Task: estimate the r2SCAN+rVV10 result for Ca2 Na3 Pa1 Se6 in C2/m, #12.
Answer: mean Bader atomic volume of sodium 9.6 Å3, mean Bader atomic volume of calcium 13.7 Å3, mean Bader atomic volume of protactinium 19.8 Å3 and mean Bader atomic volume of selenium 38.6 Å3

Task: estimate the DFT-r2SCAN result for Fr$_{2}$C$_{2}$O$_{4}$·H$_{2}$O in C2/c, #15.
Answer: mean Bader atomic volume of francium 40.3 Å3, mean Bader atomic volume of hydrogen 2.0 Å3, mean Bader atomic volume of carbon 5.6 Å3 and mean Bader atomic volume of oxygen 18.5 Å3

Q: What does DFT-r2SCAN give for FrBH4 in F-43m?
A: The mean Bader atomic volume of francium is 44.1 Å3, the mean Bader atomic volume of boron is 4.1 Å3 and the mean Bader atomic volume of hydrogen is 12.5 Å3.

Task: estimate the DFT-r2SCAN result for Ca2 Cu1 Zn1 in Amm2, #38.
Answer: mean Bader atomic volume of calcium 16.8 Å3, mean Bader atomic volume of copper 32.9 Å3 and mean Bader atomic volume of zinc 33.5 Å3

Q: What does DFT-r2SCAN give for ZrTi2C3 in P-3m1?
A: The mean Bader atomic volume of zirconium is 11.0 Å3, the mean Bader atomic volume of titanium is 8.1 Å3 and the mean Bader atomic volume of carbon is 13.2 Å3.

Q: What does r2SCAN+U+rVV10 give for Tl3WBr6 in P21/c?
A: The mean Bader atomic volume of thallium is 31.3 Å3, the mean Bader atomic volume of tungsten is 16.3 Å3 and the mean Bader atomic volume of bromine is 35.5 Å3.

Task: estimate the DFT-r2SCAN result for Bi2 Na4 O5 in P$\bar{1}$, #2.
Answer: mean Bader atomic volume of sodium 8.7 Å3, mean Bader atomic volume of bismuth 24.2 Å3 and mean Bader atomic volume of oxygen 17.8 Å3

Task: estimate the r2SCAN+U result for Np4 O12 Sr1 in C2/m, #12.
Answer: mean Bader atomic volume of strontium 16.0 Å3, mean Bader atomic volume of neptunium 15.3 Å3 and mean Bader atomic volume of oxygen 16.5 Å3